DFT results

| formula | space group | theory | result |
|---|---|---|---|
| Cs2NaInBr5Cl | No. 107 | PBEsol | unit cell volume (20 atoms) 662.8 Å³; volume per atom 33.14 Å³ |
| CsLaZr2O6 | No. 38 | r2SCAN | unit cell volume 293.6 Å³; number of atoms in the cell 20 |
| Ga2HfSe2S2 | No. 164 | r2SCAN | unit cell volume 346.2 Å³; number of atoms in the cell 14 |
| BaAu2Zn3 | No. 12 | r2SCAN | unit cell volume 522.0 Å³; number of formula units Z 4 |
| MnFeCo2 | No. 225 | r2SCAN | unit cell volume 183.7 Å³; number of atoms in the cell 16 |
| HoAlSn | No. 63 | r2SCAN | unit cell volume (12 atoms) 278.6 Å³ |
| hcp Rh | P63/mmc | LDA | unit cell volume 26.62 Å³; number of atoms in the cell 2 |
| KZnInAs2 | Pnma | HSE06+D3 | unit cell volume 482.6 Å³; number of atoms in the cell 20 |
| Zr4GaC2P | No. 187 | MS-PBEl | unit cell volume 131.3 Å³; number of atoms in the cell 8 |
| NiGe | No. 12 | PBEsol | unit cell volume 106.5 Å³; number of atoms in the cell 8 |
| CoSnCl5F | No. 1 | HSEsol | unit cell volume 167.5 Å³; number of atoms in the cell 8 |
| NbO2 | P63/mmc | LDA | unit cell volume (6 atoms) 72.72 Å³; volume per atom 12.12 Å³ |